Simulation summary

Calculations on CoFe (space group Pm-3m) with EAM (force field) yield a cell volume (Z = 1) of 22.74 Å³.